DFT results

Q: What does DFT (r2SCAN) give for TaCs3Po4 [No. 217]?
A: The unit cell volume is 828.3 Å³ and the number of formula units Z is 2.

Q: What does vdW-DF2 give for ReVS3Se [No. 156]?
A: The cell volume (6 atoms) is 122.7 Å³.

Q: What does hybrid DFT (HSE06) give for BaSrPb4O6 [Amm2]?
A: The volume of the unit cell is 512.9 Å³, the number of formula units Z is 2 and the volume per atom is 21.37 Å³.

Task: estimate the revTPSS result for antiperovskite SnBa3O.
Answer: conventional cell volume (Z = 1) 161.4 Å³

Q: What does HSEsol give for BaSnS3 [Pnma]?
A: The cell volume V is 476.4 Å³ and the number of formula units Z is 4.

Task: estimate the MACE-MPA-0+D3(BJ) (machine-learned potential) result for Mn5SbO12 [No. 12].
Answer: unit cell volume 442.3 Å³ and number of atoms in the cell 36

Q: What does DFT (PBEsol) give for Ag2CdGeO4 [I-4]?
A: The volume of the unit cell (Z = 2) is 236.9 Å³.

Task: estimate the hybrid DFT (HSE06) result for RbIF [No. 139].
Answer: volume of the conventional unit cell 375.2 Å³ and number of atoms in the cell 12

Task: estimate the DFT (r2SCAN) result for cubic CdSe [No. 216].
Answer: conventional cell volume (8 atoms) 230.6 Å³

Q: What does DFT (PBEsol) give for Hf4GaP [I422]?
A: The volume of the conventional unit cell (12 atoms) is 217.3 Å³.

Task: estimate the TM result for TiZrCa2O6 [No. 123].
Answer: cell volume V 128.5 Å³, number of formula units Z 1 and volume per atom 12.85 Å³

Q: What does DFT (r2SCAN) give for CaSeO4 [Pbcn]?
A: The unit cell volume is 300.2 Å³ and the number of formula units Z is 4.